Simulation summary

1. C16H16S2 (space group P21/c): r²SCAN+rVV10 field gradient Vzz (S) -24.0 ×10²¹ V/m², field gradient's asymmetry (S) 0.74, quadrupole coupling size (S) 40.3 MHz, highest NQR line (S) 21.9 MHz
2. Li3YSe3 (space group R-3, #148): DFT (r2SCAN) field gradient Vzz (Se) 3.09 ×10²¹ V/m², field gradient's asymmetry (Se) 0.86
3. Na4WO2N2 (space group P-1, #2): DFT (r2SCAN) field gradient Vzz (W) 9.89 ×10²¹ V/m², field gradient's asymmetry (W) 0.44
4. AcRuOsSi2 (space group I-4m2, #119): DFT (r2SCAN) field gradient Vzz (Ac) -45.8 ×10²¹ V/m², field gradient's asymmetry (Ac) 0.00, field gradient Vzz (Ru) 6.85 ×10²¹ V/m², field gradient's asymmetry (Ru) 0.00, quadrupole coupling size (Ru) 76.1 MHz, highest NQR line (Ru) 22.8 MHz
5. Au5AlSn2 (space group C2/m): DFT (r2SCAN) field gradient Vzz (Al) 5.53 ×10²¹ V/m², field gradient's asymmetry (Al) 0.11, quadrupole coupling size (Al) 19.6 MHz, highest NQR line (Al) 5.87 MHz, field gradient Vzz (Sn) -7.88 ×10²¹ V/m², field gradient's asymmetry (Sn) 0.81
6. Eu2Mn(BO3)2 (space group C2/m, #12): r²SCAN+U field gradient Vzz (Eu) 9.08 ×10²¹ V/m², field gradient's asymmetry (Eu) 0.12, quadrupole coupling size (Eu) 198 MHz, highest NQR line (Eu) 59.3 MHz, field gradient Vzz (Mn) -3.04 ×10²¹ V/m², field gradient's asymmetry (Mn) 0.89
7. YCuC (space group C2/m, #12): DFT (r2SCAN) field gradient Vzz (C) -3.72 ×10²¹ V/m², field gradient's asymmetry (C) 0.20
8. GdY3Au4 (space group Pm, #6): DFT (r2SCAN) field gradient Vzz (Gd) 9.58 ×10²¹ V/m², field gradient's asymmetry (Gd) 0.41, quadrupole coupling size (Gd) 294 MHz, highest NQR line (Gd) 151 MHz
9. Ag3ZnF8 (space group Cm, #8): DFT (r2SCAN) field gradient Vzz (Zn) 3.56 ×10²¹ V/m², field gradient's asymmetry (Zn) 0.97, quadrupole coupling size (Zn) 10.5 MHz, highest NQR line (Zn) 2.79 MHz
10. TiVFeRu (space group P4mm, #99): DFT (r2SCAN) field gradient Vzz (Ti) 0.40 ×10²¹ V/m², field gradient's asymmetry (Ti) 0.00, quadrupole coupling size (Ti) 2.38 MHz, highest NQR line (Ti) 0.510 MHz, field gradient Vzz (V) -0.03 ×10²¹ V/m², field gradient Vzz (Fe) 0.51 ×10²¹ V/m²
11. KLiCu2Se2 (space group P-3m1, #164): DFT (r2SCAN) field gradient Vzz (K) -1.37 ×10²¹ V/m², field gradient's asymmetry (K) 0.00, quadrupole coupling size (K) 2.00 MHz, highest NQR line (K) 1.00 MHz, field gradient Vzz (Li) 0.018 ×10²¹ V/m², field gradient's asymmetry (Li) 0.00
12. PtO2 (platinum dioxide) (space group Pa-3, #205): DFT (r2SCAN) field gradient Vzz (O) -21.6 ×10²¹ V/m², field gradient's asymmetry (O) 0.00, quadrupole coupling size (O) 13.4 MHz, highest NQR line (O) 4.01 MHz
13. LaSiBO5 stillwellite (space group P3_121, #152): DFT (r2SCAN) field gradient Vzz (La) -21.5 ×10²¹ V/m², field gradient's asymmetry (La) 0.01, quadrupole coupling size (La) 107 MHz, highest NQR line (La) 23.0 MHz, field gradient Vzz (Si) 3.94 ×10²¹ V/m², field gradient's asymmetry (Si) 0.96
14. Zr6TiSb2 (space group P-62m, #189): DFT (r2SCAN) field gradient Vzz (Ti) 1.64 ×10²¹ V/m², field gradient's asymmetry (Ti) 0.00, quadrupole coupling size (Ti) 9.78 MHz, highest NQR line (Ti) 2.09 MHz, field gradient Vzz (Sb) 2.92 ×10²¹ V/m², field gradient's asymmetry (Sb) 0.00
15. MnRh3Zn4 (space group P4/mmm): DFT (r2SCAN) field gradient Vzz (Mn) -4.94 ×10²¹ V/m², field gradient's asymmetry (Mn) 0.00, quadrupole coupling size (Mn) 39.4 MHz, highest NQR line (Mn) 11.8 MHz
16. C6H4BrNO2Pb (space group C2/c, #15): r²SCAN+rVV10 field gradient Vzz (N) -6.31 ×10²¹ V/m², field gradient's asymmetry (N) 0.21, quadrupole coupling size (N) 3.12 MHz, highest NQR line (N) 2.50 MHz, field gradient Vzz (Pb) -11.4 ×10²¹ V/m², field gradient's asymmetry (Pb) 0.63